Calculated properties

Within r2SCAN+rVV10 with HSE06 band edges, a NbS2 contact to ML MoSe2 (remark: this method failed a lab check: a barrier's change between two contacts, against spectra) is found to have a φBn of 1.75 eV and a φBp of 0.0510 eV.

Within r2SCAN+rVV10 with HSE06 band edges, Pm-3m ScPd3(110) on Pnma MoO3(100) (remark: this method failed a lab check: a barrier's change between two metals on one substrate) is found to have a φBn of 0.26 eV and a φBp of 2.95 eV.